crystal	symmetry	method	E_form [eV per atom]
Sr4GeSb	#15	r2SCAN	-0.78
Rh2TeO6	#136	r2SCAN	-0.99
Sc8Sn3Bi	I4mm	r2SCAN	-0.68
zinc manganese oxide (Zn3Mn9O16)	#115	r2SCAN+U	-1.99
intermetallic Pt3Cu2	#83	PBEsol	-0.09
YAB (YAl3B4O12)	#155	LAK	-3.06
Cs3Ca2H7	Cmmm	r2SCAN+rVV10	-0.49
potassium titanium osmium oxide (K2TiOs3O12)	#5	r2SCAN	-1.64